Calculated properties

Within r2SCAN, Zr4Fe5Al [P4/mmm] is found to have an ε′(633 nm) of 1.9 and an imaginary permittivity ε″ at 633 nm of 25.
Within HSE06, RbTe [P-62m] is found to have a calculated band gap of 1.28 eV.
Within HSE06 + spin-orbit coupling, hole-type charge carriers in Ag2Al2SeS3 [C2] is found to have a Seebeck coefficient S at T = 300 K and doping concentration 1e+18 cm⁻³ of 693 μV K⁻¹, a Seebeck coefficient S at T = 300 K and doping concentration 1e+19 cm⁻³ of 495 μV K⁻¹, a Seebeck coefficient S at T = 300 K and doping concentration 1e+20 cm⁻³ of 305 μV K⁻¹ and a Seebeck coefficient S at T = 300 K and doping concentration 1e+21 cm⁻³ of 139 μV K⁻¹.
Mg2SnSiP4 [I-4] was studied in r2SCAN (remark: signs depend on the cell's orientation), where its piezoelectric modulus d14 equals -3.1 pC/N, its piezoelectric modulus d15 equals 1.1 pC/N, its piezoelectric modulus d31 equals -0.2 pC/N and its piezoelectric modulus d36 equals -4.8 pC/N.
Within HSE06, AcRhF7 [P21] is found to have a highest Rh on-site moment magnitude within atom-centered spheres of 0.61 μ_B.
Within r2SCAN, SrCaCu [C2/m] is found to have a density of states at the Fermi energy of 0.73 per eV per atom.
Y2TeSe [R3m] was studied in r2SCAN+rVV10, where its density of states at the Fermi energy equals 0.098 per eV per atom.
Within HSE06, BiRuO3(SeO4) [P-3] is found to have a calculated band gap of 2.01 eV.
Within r2SCAN, W2Al [P-3m1] is found to have a λ_dip (reflectance) of 740 nm and a dip reflectance of 40 %.
Within r2SCAN, RhPt3Ga2 [Pmc21] is found to have a resistivity × MFP, worst axis of 27.7 ×10⁻¹⁶ Ω m².
Within r2SCAN, Ru2Ir [Pnma] is found to have an ε″ (interband, 0.5 eV) of 63, an ε″ (interband, 0.75 eV) of 49, an ε″ (interband, 1 eV) of 40, an ε″ (interband, 1.25 eV) of 35, an ε″ (interband, 1.5 eV) of 40 and an ε″ (interband, 2 eV) of 46.
Within r2SCAN + spin-orbit coupling, thorium oxide sulfide [P4/nmm] is found to have an intrinsic thermopower at 900 K of -197 μV K⁻¹.
Within r2SCAN, Ag2BeSnS4 [I-42m] is found to have an incompressibility of 66 GPa.
Within r2SCAN+rVV10 shifted to the HSE06 gap, Li2PuCl8 [C2/m] is found to have a calculated onset energy in excess of the band gap Eg of 0.03 eV, an absorption threshold for vertical transitions at α = 10 μm⁻¹ of 3.81 eV, an α_direct at λ = 589 nm of 0.00 per μm and a maximum theoretical PV efficiency for a 0.5-micrometer-thick absorber (direct absorption only) of 6.1 %.
Zr3CAs [Cmcm] was studied in r2SCAN (remark: metallic, and in good metals electrons carry most of the heat), where its B/G ratio equals 1.61, its vl equals 6.45 km s⁻¹, its S-wave velocity VS equals 3.76 km s⁻¹, its mean sound velocity vm equals 4.17 km s⁻¹, its characteristic Debye temperature Θ equals 480 K and its minimum lattice thermal conductivity equals 1.2 W m⁻¹ K⁻¹.
Ti4ZnCoN2 [Amm2] (+1.2% biaxial strain in the (010) plane) was studied in BEEF-vdW, where its calculated band gap equals 0.00 eV.